First-principles data

| crystal | symmetry | theory | result |
|---|---|---|---|
| C13H15FN2O3 | P-1, triclinic | r2SCAN+rVV10 | electric field gradient (EFG) Vzz at fluorine nuclei 26.5 ×10²¹ V/m²; F-site field-gradient asymmetry parameter 0.02 |
| Mo4Mn2Zn3C3 | C2/c | r2SCAN | electric field gradient (EFG) Vzz at manganese nuclei 0.69 ×10²¹ V/m²; Mn-site field-gradient asymmetry parameter 0.90; absolute value of the nuclear quadrupole coupling constant of manganese 5.54 MHz; highest nuclear quadrupole resonance frequency of manganese 1.49 MHz |
| SrAuGa2Sn | Imm2, orthorhombic | r2SCAN | electric field gradient (EFG) Vzz at strontium nuclei 3.17 ×10²¹ V/m²; Sr-site field-gradient asymmetry parameter 0.29; absolute value of the nuclear quadrupole coupling constant of strontium 23.4 MHz; highest nuclear quadrupole resonance frequency of strontium 3.87 MHz; electric field gradient (EFG) Vzz at tin nuclei -11.0 ×10²¹ V/m²; Sn-site field-gradient asymmetry parameter 0.21 |
| SrLaIn2 | Pmmm, orthorhombic | r2SCAN | electric field gradient (EFG) Vzz at strontium nuclei 1.83 ×10²¹ V/m²; Sr-site field-gradient asymmetry parameter 0.90; absolute value of the nuclear quadrupole coupling constant of strontium 13.5 MHz; highest nuclear quadrupole resonance frequency of strontium 2.09 MHz; electric field gradient (EFG) Vzz at lanthanum nuclei 6.91 ×10²¹ V/m²; La-site field-gradient asymmetry parameter 0.96 |
| SrLa2Co3O9 | C2/c | r2SCAN+U | electric field gradient (EFG) Vzz at strontium nuclei 4.08 ×10²¹ V/m²; Sr-site field-gradient asymmetry parameter 0.35; absolute value of the nuclear quadrupole coupling constant of strontium 30.1 MHz; highest nuclear quadrupole resonance frequency of strontium 4.96 MHz; electric field gradient (EFG) Vzz at lanthanum nuclei 5.06 ×10²¹ V/m²; La-site field-gradient asymmetry parameter 0.39 |
| epsilon-Fe2N-type ditungsten carbide | - | r2SCAN | electric field gradient (EFG) Vzz at tungsten nuclei -15.5 ×10²¹ V/m²; W-site field-gradient asymmetry parameter 0.35 |
| Fe6CoGe | P4/mmm | r2SCAN | electric field gradient (EFG) Vzz at cobalt nuclei -0.98 ×10²¹ V/m²; Co-site field-gradient asymmetry parameter 0.00; absolute value of the nuclear quadrupole coupling constant of cobalt 9.92 MHz; highest nuclear quadrupole resonance frequency of cobalt 2.13 MHz; electric field gradient (EFG) Vzz at germanium nuclei 0.68 ×10²¹ V/m²; Ge-site field-gradient asymmetry parameter 0.00 |
| beta-Bi5O7I | - | r2SCAN+rVV10 | electric field gradient (EFG) Vzz at iodine nuclei 6.00 ×10²¹ V/m²; I-site field-gradient asymmetry parameter 0.79; absolute value of the nuclear quadrupole coupling constant of iodine 99.8 MHz; highest nuclear quadrupole resonance frequency of iodine 27.4 MHz |
| V2WAl | Ama2, orthorhombic | r2SCAN | electric field gradient (EFG) Vzz at tungsten nuclei 29.3 ×10²¹ V/m²; W-site field-gradient asymmetry parameter 0.13; electric field gradient (EFG) Vzz at aluminum nuclei 0.55 ×10²¹ V/m²; Al-site field-gradient asymmetry parameter 0.32; absolute value of the nuclear quadrupole coupling constant of aluminum 1.94 MHz; highest nuclear quadrupole resonance frequency of aluminum 0.572 MHz |
| SnBi2Te | P4/nmm | r2SCAN+rVV10 | electric field gradient (EFG) Vzz at tin nuclei -6.63 ×10²¹ V/m²; Sn-site field-gradient asymmetry parameter 0.01; electric field gradient (EFG) Vzz at tellurium nuclei 2.23 ×10²¹ V/m²; Te-site field-gradient asymmetry parameter 0.04 |
| TiFeGe | I4/mmm, tetragonal | r2SCAN | electric field gradient (EFG) Vzz at germanium nuclei 1.17 ×10²¹ V/m²; Ge-site field-gradient asymmetry parameter 0.00; absolute value of the nuclear quadrupole coupling constant of germanium 5.53 MHz; highest nuclear quadrupole resonance frequency of germanium 0.921 MHz |
| PbO | Fmm2 | r2SCAN+rVV10 | electric field gradient (EFG) Vzz at lead nuclei -45.3 ×10²¹ V/m²; Pb-site field-gradient asymmetry parameter 0.15; electric field gradient (EFG) Vzz at oxygen nuclei 2.10 ×10²¹ V/m²; O-site field-gradient asymmetry parameter 0.13; absolute value of the nuclear quadrupole coupling constant of oxygen 1.30 MHz; highest nuclear quadrupole resonance frequency of oxygen 0.388 MHz |